Simulation summary

Q: What does r²SCAN give for C15 TaV2 in Fd-3m?
A: The net moment per formula unit is 0.00 μB.

Task: estimate the r²SCAN result for Rb2KMoF6 in No. 225 (remark: the magnetic order is undecided).
Answer: net moment per formula unit 3.0 μB

Task: estimate the r²SCAN+U result for KCu3Cl6 in No. 12.
Answer: net moment per formula unit 0.00 μB

Q: What does r²SCAN give for magnesium rubidium phosphate in No. 62?
A: The net moment per formula unit is 0.00 μB.

Q: What does r²SCAN+U give for Cu3Co2RhO6 in C2/m?
A: The net moment per formula unit is 0.00 μB.

Task: estimate the r²SCAN result for NiPd4Zn in P4/mmm.
Answer: net moment per formula unit 0.00 μB

Q: What does r²SCAN give for HfMn2Ga4 in No. 139?
A: The net moment per formula unit is 0.00 μB.

Q: What does GGA-PBEsol give for Ir3Co4Pt in No. 99 (remark: another spin order may be lower)?
A: The net moment per formula unit is 5.94 μB.

Q: What does r²SCAN+rVV10 give for potassium tetraselenoantimonate in No. 217?
A: The net moment per formula unit is 0.00 μB.

Q: What does GGA-PBE give for SrPdSn in No. 62?
A: The net moment per formula unit is 0.00 μB.

Q: What does r²SCAN give for CoNiSn2 in No. 25 (remark: another spin order may be lower)?
A: The net moment per formula unit is 1.03 μB.

Q: What does r²SCAN+D4 give for Mn3Al2Si3O12 in Ia-3d (remark: in its own antiferromagnetic order)?
A: The net moment per formula unit is 0.00 μB.

Task: estimate the r²SCAN result for Ba6B14O27 in C2.
Answer: net moment per formula unit 0.00 μB

Q: What does r²SCAN+rVV10 give for Hg2CdTe2Se in No. 36?
A: The net moment per formula unit is 0.00 μB.

Q: What does GGA-PBEsol give for MoRu3Co2 in No. 187 (remark: another spin order may be lower)?
A: The net moment per formula unit is 2.25 μB.

Task: estimate the r²SCAN+D4 result for Al7Te8I3Cl2 in P1.
Answer: net moment per formula unit 0.00 μB